Computed values

compound	symmetry	method	result
Ga1 In4 P2 Sb3	R3m	vdW-DF-cx	unit cell volume (hexagonal axes, 30 atoms) 915.2 Å³
Cd5 S3 Se2	Imm2	PET-OMAD-S+D3(BJ) (machine-learned potential)	unit cell volume 505.0 Å³; number of atoms in the cell 20
As1 O5 Sb1	P212121	DFT (r2SCAN)	unit cell volume 399.3 Å³; number of atoms in the cell 28
Ag1 Ca6 Pt1	Amm2	rev-vdW-DF2	unit cell volume (Z = 2) 512.3 Å³
Al2 Li1 Na1 Te4	I-4	DFT (r2SCAN)	unit cell volume 517.9 Å³; number of formula units Z 2
zinc-blende SnC	-	MACE-MPA-0 (machine-learned potential)	unit cell volume (8 atoms) 128.5 Å³; volume per atom 16.07 Å³
Cd1 Ni4 O8 Zn1	F-43m	DFT (PBEsol)	unit cell volume (56 atoms) 574.1 Å³
Br2 Cs2 O1 Rb2	I4/mmm	DFT (PBEsol)	unit cell volume (14 atoms) 528.7 Å³
Ag1 Tl5	P4/mmm	DFT (r2SCAN)	unit cell volume 166.3 Å³; number of atoms in the cell 6
Ag1 Bi1 Se3 Sn1	C2/m	DFT (r2SCAN)	unit cell volume 620.2 Å³; number of atoms in the cell 24
Al1 B8 Li1	Cmmm	DFT (PBE)	unit cell volume (40 atoms) 386.8 Å³
Cd1 O2 Sr1	P4/mmm	DFT-LDA	unit cell volume (Z = 1) 59.44 Å³; volume per atom 14.86 Å³